La₆Ge₂N in P2₁/c, #14 by r2SCAN meta-GGA -> computed bandgap energy 0.00 eV
Nb₄W₂Mo₃ in P3̄m1, #164 by r2SCAN meta-GGA (remark: 62% if the elements aren't told apart) -> relative area of the most exposed facet family in the Wulff construction 33 %
Bi3In5S12 in C2/m by r2SCAN shifted to the HSE06 gap -> static refractive index n(0) 2.94, electronic contribution to the dielectric constant 8.66, real refractive index (589 nm) 3.32, Δn(λ → ∞) 0.073, birefringence Δn at 589 nm 0.116, optical absorption edge at 1 μm⁻¹ (direct transitions only) 2.40 eV
LaTiIr₂Al in I4̄m2, #119 by r2SCAN meta-GGA -> abs. cross section per particle volume (small sphere in water, 400–700 nm) 12 μm²/μm³, abs. cross section per particle volume (small sphere in water, 700–1350 nm) 6.0 μm²/μm³
NiPtZn₃Si in F4̄3m, #216 by r2SCAN meta-GGA -> density ρ 9.61 g/cm3, energy relative to competing phases 83 meV/atom, E_coh 3.61 eV per atom, density of states at the Fermi energy 0.33 per eV per atom
Cs₂Rb₃TlCl₆ in C2/m, #12 by r2SCAN+rVV10 -> formation energy relative to the convex hull 30 meV/atom, E_coh 3.28 eV per atom, density ρ 3.55 g/cm3, DFT+SOC formation energy -2.079 eV per atom
BaLaNiSbO6 in Cm, on the lattice of BaLaNiBiO6 by GGA-PBEsol -> magnetic moment 0.20 μB per atom
SnBS₃ in P2₁/c, #14 by r2SCAN with spin–orbit coupling -> spin-splitting energy ΔE (VB) 0.00 meV, α (VB spin splitting) 0.00 eV Å, spin-splitting energy ΔE (CB) 0.00 meV, conduction band spin splitting parameter αc 0.00 eV Å
InBr in Cmcm, #63 by r2SCAN+rVV10 -> mh* along c 0.16 m0, effective mass of holes in the a direction 0.35 m0, m*h,b 1.0 m0
V₅Ge₃B in P6₃/mcm, #193 by r2SCAN meta-GGA -> electric field gradient (EFG) Vzz at germanium nuclei -9.42 ×10²¹ V/m², η of the EFG at Ge 0.69, Ge quadrupolar coupling constant CQ (absolute value) 44.7 MHz, highest pure quadrupole resonance frequency of germanium 7.15 MHz, electric field gradient (EFG) Vzz at boron nuclei 0.64 ×10²¹ V/m², η of the EFG at B 0.00
BaSrZr₂O₆ in Imm2, #44, uniaxial [100] strain of +1% by r2SCAN meta-GGA (remark: doubtful) -> harmonic average of the effective mass of holes over crystal directions 2.390 m0
silicon aluminum sodium oxide glass (Al/(Si+Al+Na) = 0.15, Na/(Si+Al+Na) = 0.12) by r2SCAN+rVV10 (remark: a learned potential made the glass; the cells have voids) -> constant-volume specific heat (harmonic approximation, 500 K) 0.987 kJ/(kg K), constant-volume specific heat (harmonic approximation, 600 K) 1.05 kJ/(kg K)
WMo₂Te₂Se₄ in P3m1, #156, Se-site vacancy, Wyckoff position 1a (0, 0, 0.39) by r2SCAN+rVV10 with HSE06 band edges -> FWHM at 300 K of the luminescence from hole capture by a centre of charge -1 0.17 eV
CsAgPu₂S₄ in Cmcm, #63 by r2SCAN+rVV10 -> occupied Pu 5f band center relative to the valence band maximum -1.15 eV, number of electrons in occupied 3p states per S atom 4.7, occupied S 3p band center relative to the valence band maximum -3.36 eV
alpha-Cr, under biaxial strain of -0.5% in the (001) plane by vdW-DF -> mean density of states in a window of roughly ±0.2 eV centred on EF 0.689 states/eV per atom, average Fermi velocity 5.464 10⁵ m/s
BaGeF in R3̄m, #166 by r2SCAN meta-GGA -> electric field gradient (EFG) Vzz at barium nuclei -0.69 ×10²¹ V/m², η of the EFG at Ba 0.00, Ba quadrupolar coupling constant CQ (absolute value) 3.93 MHz, highest pure quadrupole resonance frequency of barium 1.97 MHz, electric field gradient (EFG) Vzz at germanium nuclei -9.04 ×10²¹ V/m², η of the EFG at Ge 0.00
Cd₂GeSiAs₄ in I4̄, #82, substitutional In on the Cd site, 2a (0, 0, 0), allowed μi giving the lowest defect ΔHf by r2SCAN+rVV10 with HSE06 band edges -> formation energy in the +1 charge state with the Fermi level at the valence band maximum -0.24 eV, formation energy in the 0 charge state with the Fermi level at the valence band maximum 0.77 eV
NiAuSe₄ in P2/m, #10 by r2SCAN meta-GGA -> elastic stiffness C44 40.9 GPa, elastic stiffness C55 24.4 GPa, elastic stiffness C66 23.3 GPa, elastic stiffness C15 -4.0 GPa, elastic stiffness C25 18.7 GPa, elastic stiffness C35 10.9 GPa
La4CuAl3 in P4/mmm by r2SCAN meta-GGA -> DOS at the Fermi level 0.61 per eV per atom
K₃NpCl₇ in Cm, #8 by r2SCAN+U -> occupied Cl 3p band center relative to the valence band maximum -1.34 eV
CsAgCo₂Cl₈ in P1, #1 by r2SCAN+U+rVV10 -> formation energy relative to the convex hull 105 meV/atom, density ρ 3.40 g/cm3
Sn₂AsTe in P3̄m1, #164 by r2SCAN+rVV10 -> electronic density of states N(EF) with SO coupling 0.50 per eV per atom
Ca₂ScPt₄Si₃ in P4̄m2, #115 by r2SCAN meta-GGA -> mean atoms-in-molecules (AIM) charge on Ca 1.43 e, mean atoms-in-molecules (AIM) charge on Sc 1.57 e, mean atoms-in-molecules (AIM) charge on Pt -1.58 e, mean atoms-in-molecules (AIM) charge on Si 0.62 e
RbSc₅Te₇Se in Cm, #8 by HSE06 hybrid DFT (remark: doubtful: it includes the strain energy of another functional's geometry) -> ΔH_mix relative to RbSc₅Te₈ (C2/m) and RbSc₅Se₈ (C2/m) -3.604 meV/atom
La₃TcO₇ in Cmcm, #63 by r2SCAN meta-GGA -> valence-band separation Ev1 − Ev2 within the VBM spin channel 0.03 eV
CeRuB₂ in Pnma, #62 by r2SCAN meta-GGA -> elastic stiffness C44 136 GPa, elastic stiffness C55 85.3 GPa, elastic stiffness C66 115 GPa
Li₄GdUO₆ in C2, #5 by r2SCAN+U shifted to the HSE06 gap -> refractive index (589 nm, nearly ⊥ ab plane) 1.89, refractive index nb at 589 nm 1.99, index of refraction at 589 nm along a principal axis tilted 6° from a 2.00
Sc₆Al₂O in Fm3̄m, #225 by r2SCAN meta-GGA -> computed bandgap energy 0.00 eV
K₄PbF₆ in R3̄c, #167 by r2SCAN meta-GGA -> me* 2.50 m0
Sr2ZnN2 in I4/mmm, Sr on Zn's site by r2SCAN with HSE06 band edges -> PL FWHM (300 K, electron capture, initial charge +1) 0.38 eV
CaAuAl₆ in P4/mmm, #123 by r2SCAN meta-GGA -> computed bandgap energy 0.00 eV
Hf₂Ni₂Cu₂InAl in P4̄m2, #115 by r2SCAN meta-GGA -> elastic stiffness C11 255 GPa, elastic stiffness C12 81.2 GPa, elastic stiffness C13 128 GPa, elastic stiffness C33 209 GPa, elastic stiffness C44 85.9 GPa, elastic stiffness C66 38.4 GPa